1. trigonal AlBNP in P3m1: vdW-DF-cx cell volume (4 atoms) 46.62 Å³
2. monoclinic VY4P2Se in P2/m: DFT-PBEsol cell volume V 184.8 Å³, number of formula units Z 1, volume per atom 23.10 Å³
3. tetragonal Nb2Ta in I4/mmm: MACE-MPA-0 (machine-learned potential) conventional cell volume 109.8 Å³, number of atoms in the cell 6, volume per atom 18.30 Å³
4. C17H17FO2 in P-1: r2SCAN+rVV10 unit cell volume (74 atoms) 640.8 Å³
5. AlB2-type YB2 in P6/mmm: DFT-PBEsol conventional cell volume (Z = 1) 35.48 Å³
6. monoclinic W2La5O12 in C2/m: r2SCAN+U unit cell volume 583.7 Å³, number of atoms in the cell 38, volume per atom 15.36 Å³
7. rhombohedral EuZrB2O6 in R-3: DFT-r2SCAN volume of the conventional unit cell (hexagonal axes, 30 atoms) 365.4 Å³
8. monoclinic Al5Zn2Ti in C2/m: DFT-HSE06 volume of the unit cell (16 atoms) 257.8 Å³, volume per atom 16.11 Å³
9. rhombohedral TlOsCl6 in R-3m: PET-OMat-S (machine-learned potential) (remark: doubtful: it relaxed to a cell whose proportions differ from the given one's by over 8%) cell volume V (hexagonal axes, Z = 3) 771.6 Å³, volume per atom 32.15 Å³
10. cubic MgS2 in Pa-3: DFT-PBEsol unit cell volume 223.2 Å³, number of atoms in the cell 12
11. tetragonal WSi2 in I4/mmm: DFT-PBEsol cell volume V 80.16 Å³, number of formula units Z 2
12. orthorhombic Al2Au6Cu in Fmmm: DFT-r2SCAN unit cell volume (Z = 4) 581.0 Å³
13. NbWSi4 in P4/mmm: PET-OMAD-S (machine-learned potential) conventional cell volume 83.28 Å³, number of atoms in the cell 6
14. rhombohedral ThBaAt6 in R3: DFT-r2SCAN unit cell volume (hexagonal axes, 24 atoms) 1358 Å³
15. LaNi2Ag3 in P6/mmm: r2SCAN+rVV10 cell volume V 106.9 Å³, number of atoms in the cell 6
16. rhombohedral Ga3InSb2As2 in R3m: DFT-PBEsol unit cell volume (hexagonal axes) 647.8 Å³, number of atoms in the cell 24, volume per atom 26.99 Å³